DFT results

[DFT-r2SCAN] Ca₂NiAu (Amm2): width of hyperbolic range = 0.00 eV, mean interband ε2 from 800 to 2500 nm = 24
[DFT-r2SCAN] HgCd₂ (I4/mmm): width of hyperbolic range = 0.00 eV, mean interband ε2 from 800 to 2500 nm = 35
[DFT-r2SCAN] ZrCuGeAs (P4/nmm): width of hyperbolic range = 0.00 eV, mean interband ε2 from 800 to 2500 nm = 38
[r²SCAN+rVV10] MgBi₂ (C2/m): width of hyperbolic range = 0.00 eV, mean interband ε2 from 800 to 2500 nm = 40
[DFT-r2SCAN] YAg₂Sn₂ (I4/mmm): width of hyperbolic range = 0.00 eV, mean interband ε2 from 800 to 2500 nm = 34
[DFT-r2SCAN] Ba2MgAg4Ge3 (P-4m2): width of hyperbolic range = 0.00 eV, mean interband ε2 from 800 to 2500 nm = 30
[DFT-r2SCAN] CaMg₅In₂ (Immm): width of hyperbolic range = 0.00 eV, mean interband ε2 from 800 to 2500 nm = 41
[DFT-r2SCAN] La2Pd9Sn4 (P-3m1): width of hyperbolic range = 0.00 eV, mean interband ε2 from 800 to 2500 nm = 39